DFT results

With BLYP, we obtain for CuAg6Co5 (P3m1) (remark: another spin order may be lower) a net magnetic moment of 8.64 μB per formula unit.
With PBE+U, we obtain for Pb3EuSrLi (Fmmm) (remark: another spin order may be lower) a net moment per formula unit of 7.16 μB.
With r²SCAN+rVV10, we obtain for TiLi2Cs2O4 (P-1) a total spin moment of 0.00 μB per formula unit.
With r²SCAN, we obtain for Zn8Pd24RhLa6Ba6 (Pm-3m) a total magnetic moment of 0.00 μB per formula unit.
With r²SCAN+rVV10, we obtain for NiCuYS4 (Pc) a total spin moment per formula unit of 0.00 μB.
With r²SCAN, we obtain for Sc2TiO5 (Cmc21) a magnetic moment of 0.00 μB/formula unit.
Calculations on Pd7TiI (P-1) with r²SCAN+rVV10 yield a total magnetic moment per formula unit of 0.00 μB.
With r²SCAN+rVV10, we obtain for Re2Se3S (P-1) a net magnetic moment of 0.00 μB per formula unit.
With r²SCAN, we obtain for NiRu3Rh2 (P-62m) a total magnetic moment per formula unit of 0.7 μB.
With GGA-PBE, we obtain for Al2La3Ge2 (Immm) a magnetic moment of 0.00 μB/formula unit.
Calculations on Al2Fe5Cr (I4/mmm) with MS1 yield a net moment per formula unit of 4.37 μB.
With r²SCAN, we obtain for SnAgF6 (I4/mmm) a magnetic moment of 0.00 μB per formula unit.
Calculations on CaMg2Sb2 (P-3m1) with r²SCAN+rVV10 yield a total spin moment of 0.00 μB/formula unit.
With r²SCAN+rVV10, we obtain for Rh3Ge (Pm-3m) a total spin moment per formula unit of 0.00 μB.
With r²SCAN+rVV10, we obtain for CuBaLi3Se3 (R3m) a magnetic moment of 0.00 μB per formula unit.
With GGA-PBEsol, we obtain for FePt (I41/amd) a total magnetic moment per formula unit of 3.24 μB.
Calculations on tetragonal arsenic pentoxide with r²SCAN yield a total magnetic moment per formula unit of 0.00 μB.
Calculations on BiU2N2 (I4/mmm) with r²SCAN yield a net moment per formula unit of 3.18 μB.
Calculations on Nb3YO6 (Cm) with r²SCAN yield a magnetic moment per formula unit of 0.00 μB.
With r²SCAN, we obtain for CoTlF5 (C2/c) a total magnetic moment per formula unit of 0.00 μB.
With SCAN+rVV10, we obtain for MgMn2O4 (magnesium manganite) (R3m) (remark: not the ground state) a total magnetic moment per formula unit of 8.00 μB.
With r²SCAN, we obtain for CdPrRbS3 (P63mc) (remark: 4f moments left out) a magnetic moment of 0.00 μB/formula unit.
With r²SCAN, we obtain for Hf2CuF11 (C2/c) a total spin moment per formula unit of 2.00 μB.
With r²SCAN, we obtain for Ti2CN (Fd-3m) a net magnetic moment of 0.00 μB per formula unit.
Calculations on InRhRuTi (P4/mmm) with r²SCAN yield a total spin moment per formula unit of 0.00 μB.
Calculations on InNi2BiO6 (R3) with r²SCAN+U yield a magnetic moment of 0.00 μB per formula unit.
Calculations on Ru2SrPbO6 (P4mm) with r²SCAN (remark: another spin order may be lower) yield a total magnetic moment of 4.21 μB per formula unit.
With r²SCAN, we obtain for Hf3O (R-3c) a net magnetic moment of 0.00 μB per formula unit.
Calculations on GaCr3C2 (P63/mmc) with GGA-PBEsol yield a total spin moment of 1.42 μB per formula unit.
Calculations on CaMg2Ga2N4 (Cm) with r²SCAN yield a magnetic moment of 0.00 μB/formula unit.
Calculations on Hf2CN (R-3m) with HSE yield a magnetic moment of 0.00 μB/formula unit.
Calculations on CrTeBr (C2/m) with DFT-LDA (remark: another spin order may be lower) yield a magnetic moment of 3.0 μB/formula unit.